r2SCAN meta-GGA run on Sc2TaIr9 (#123), 193Ir Mössbauer spectrum finished: average Mössbauer isomer shift (IS) referenced to iridium metal = 0.62 mm/s
r2SCAN meta-GGA run on Ca2Ir2InGe3 (#8), 193Ir Mössbauer spectrum finished: average Mössbauer isomer shift (IS) referenced to iridium metal = 0.32 mm/s
r2SCAN meta-GGA run on Hf3Ir5 (#65), 193Ir Mössbauer spectrum finished: average Mössbauer isomer shift (IS) referenced to iridium metal = 0.54 mm/s
r2SCAN meta-GGA run on Ba4ZnIr3O12 (#166), 193Ir Mössbauer spectrum finished: average Mössbauer isomer shift (IS) referenced to iridium metal = -0.35 mm/s